1. rhombohedral IrKS2 in R-3m: r2SCANh unit cell volume (hexagonal axes, 12 atoms) 238.4 Å³, volume per atom 19.87 Å³
2. trigonal Al3GaN2P2 in P3m1: DFT (r2SCAN) unit cell volume 122.6 Å³, number of formula units Z 1, volume per atom 15.33 Å³
3. orthorhombic Pd3NbTe in Amm2: DFT (r2SCAN) unit cell volume (20 atoms) 389.0 Å³, volume per atom 19.45 Å³
4. orthorhombic AlZnNi3Ge5 in Immm: DFT (r2SCAN) unit cell volume 590.0 Å³, number of atoms in the cell 40, volume per atom 14.75 Å³
5. D022 Al3Ti: PET-OMat-S (machine-learned potential) unit cell volume (Z = 2) 126.7 Å³, volume per atom 15.84 Å³
6. HfMnCuRh in F-43m: DFT (PBEsol) unit cell volume 239.6 Å³, number of formula units Z 4
7. monoclinic TcSrO3 in C2/m: MACE-MPA-0 (machine-learned potential) unit cell volume 315.7 Å³, number of atoms in the cell 20
8. trigonal LaMg2S3 in P-3m1: DFT (PBEsol) unit cell volume (6 atoms) 118.5 Å³
9. Hf4Ir2Pd2Sn2SbAs in C2: DFT (r2SCAN) unit cell volume 492.2 Å³, number of formula units Z 2, volume per atom 20.51 Å³
10. cubic Sn4C3Ge in P-43m: DFT (LDA) unit cell volume 145.9 Å³, number of formula units Z 1
11. Th5Sb3 in P4/mmm: DFT (r2SCAN) unit cell volume (8 atoms) 251.0 Å³, volume per atom 31.38 Å³
12. tiemannite (HgSe): DFT (PBEsol) unit cell volume 231.3 Å³, number of formula units Z 4
13. rhombohedral SnHfO4 in R-3m: DFT (r2SCAN) unit cell volume (hexagonal axes, 18 atoms) 194.1 Å³
14. valentinite (Sb2O3): r2SCAN+rVV10 unit cell volume (Z = 4) 326.0 Å³
15. Pb2ZrTiO6 in Pmm2: DFT (r2SCAN) unit cell volume 138.4 Å³, number of atoms in the cell 10
16. bastnäsite-(Y) (YCO3F): PBE0 unit cell volume 377.3 Å³, number of atoms in the cell 36
17. cubic Zn2CuY in Fm-3m: DFT (PBE) unit cell volume 278.8 Å³, number of formula units Z 4
18. cubic NbN in Fm-3m: DFT (PBE) unit cell volume 86.48 Å³, number of atoms in the cell 8
19. rhombohedral ZnCu in R-3m: SevenNet-l3i5 (machine-learned potential) unit cell volume (hexagonal axes) 79.42 Å³, number of formula units Z 3
20. tetragonal Zn2LaSi2 in I4/mmm: DFT (PBEsol) unit cell volume (Z = 2) 180.7 Å³
21. monoclinic ZnHf3N in C2/m: DFT (r2SCAN) unit cell volume (20 atoms) 329.2 Å³
22. monoclinic Nb3Ta2ZrN6 in Cm: DFT (PBEsol) unit cell volume (24 atoms) 255.2 Å³
23. rhombohedral In2PSb in R3m: PET-OMat-S (machine-learned potential) unit cell volume (hexagonal axes) 376.4 Å³, number of formula units Z 3
24. tetragonal SnIn2CdSr in I4mm: SevenNet-0 (machine-learned potential) unit cell volume (Z = 2) 297.7 Å³